DFT results

According to r2SCAN+rVV10, Bi<sub>3</sub>O<sub>2</sub>Se<sub>3</sub> (I4/mmm) has a volume of the unit cell of 721.9 Å³, a number of formula units Z of 4 and a volume per atom of 22.56 Å³.